Q: What does PBEsol+DMFT give for NbGa (Cmcm)?
A: The largest lasting moment of a d shell in the paramagnet is 0.044 μB, the largest instantaneous moment of a d shell is 1.734 μB and the mass enhancement of the quasiparticles is 1.112.

Task: estimate the PBEsol+DMFT result for a (001) slab of TiTaSn (thickness of about 7 Å, with substitution of the outermost Sn by Al).
Answer: largest lasting moment of a d shell in the paramagnet 0.365 μB, largest instantaneous moment of a d shell 1.685 μB and mass enhancement of the quasiparticles 1.172

Q: What does PBEsol+DMFT give for FeCo₃Ni₄ (Immm) (lattice parameters set to FePt₃Ni₄ values)?
A: The largest lasting moment of a d shell in the paramagnet is 2.696 μB and the largest instantaneous moment of a d shell is 2.874 μB.

Q: What does PBEsol+DMFT give for the Ru_Cu defect in stannite-type Cu₂HgSnTe₄ (1 of 8 replaced)?
A: The largest lasting moment of a d shell in the paramagnet is 0.521 μB and the largest instantaneous moment of a d shell is 1.483 μB.